Computed values

crystal & symmetry & case & theory & lowest optical phonon frequency at Γ (imaginary shown as negative) [1/cm] \\
\hline
trigonal Zr$_{2}$O & P$\bar{3}$m1, trigonal & - & HSE06 & 125.9 \\
CdSnO3 & Cmcm & - & HSE06 & 69.74 \\
beta-TiCu$_{3}$ & - & -3% [010] uniaxial strain & PET-OMAD-S (machine-learned potential) & 114.0 \\
Cu2NiSn & P4/mmm & - & MACE-MPA-0 (machine-learned potential) & 100.3 \\
rhombohedral LaPd$_{2}$Al & R$\bar{3}$m, rhombohedral & - & r²SCAN & 87.30 \\
Na2Li2SrP2 & R-3m & - & SG4 & 107.3 \\
orthorhombic Ca$_{2}$CdTe$_{2}$S & Immm, orthorhombic & - & WC & -78.57 \\
AuNi7 & Fm-3m & - & PET-OMat-S (machine-learned potential) & 98.91 \\